DFT results

[PBE+U] cubic Co₃As₄O₆F₆ in I4̄3m: volume of the conventional unit cell (38 atoms) = 538.5 Å³, volume per atom = 14.17 Å³
[r2SCAN] Zr18B in R-3m: conventional cell volume (hexagonal axes) = 1302 Å³, number of formula units Z = 3, volume per atom = 22.84 Å³
[HSE06] Ba2Fe2OSe2Br2 in I4/mmm: volume of the conventional unit cell = 429.8 Å³, number of formula units Z = 2, volume per atom = 23.88 Å³
[SevenNet-0 (machine-learned potential)] tetragonal Ba₂TlVO₆ in I4/m: volume of the unit cell (Z = 2) = 291.4 Å³, volume per atom = 14.57 Å³
[PBE] tetragonal YOH in P4/nmm: volume of the unit cell (Z = 8) = 303.2 Å³
[LDA] rhombohedral Sn₆CSi₃ in R3m: conventional cell volume (hexagonal axes) = 734.3 Å³, number of atoms in the cell = 30, volume per atom = 24.48 Å³
[WC] SnSi5 in I-4m2: cell volume = 269.0 Å³, number of atoms in the cell = 12
[PBEsol] orthorhombic ordered Ba₀.₅Sr₀.₅LaAu₄ in Immm: unit cell volume (24 atoms) = 595.4 Å³
[OFR2] ZrV4W in F-43m: volume of the unit cell = 359.4 Å³, number of atoms in the cell = 24
[r2SCAN] Li3N in P6/mmm: cell volume V (Z = 1) = 43.52 Å³, volume per atom = 10.88 Å³
[r2SCAN+rVV10] orthorhombic BaDyCuTe₃ in Cmcm: cell volume V = 737.3 Å³, number of formula units Z = 4
[GFN1-xTB (tight binding)] rocksalt InN in Fm3̄m: unit-cell volume = 114.7 Å³, number of formula units Z = 4
[PET-MAD-S 1.6 (machine-learned potential)] rhombohedral InScAl₂N₄ in R3̄m: volume of the unit cell (hexagonal axes) = 241.7 Å³, number of formula units Z = 3
[rev-vdW-DF2] trigonal ordered MoS₁.₅Se₀.₅ in P3m1: unit-cell volume (6 atoms) = 111.3 Å³
[HSE06+D3] orthorhombic Ga₆Se₅S₄ in Pmmn: unit-cell volume (30 atoms) = 696.3 Å³
[MACE-MPA-0 (machine-learned potential)] monoclinic Li₂TaNbO₆ in C2: cell volume V = 252.9 Å³, number of formula units Z = 2